DFT results

Crystal & Symmetry & Theory & Result \\
\hline
O'3-NaNiO₂ & - & r2SCAN+U, with faces that a learned potential relaxed and DFT didn't & formation energy of a 5 nm nanoparticle from MLIP-relaxed slabs (no DFT relaxation) -1.292 eV/atom \\
La₂Co₁₄B & P4₂/mnm, tetragonal & r²SCAN & on-site magnetic moment m_B -0.09 μ_B \\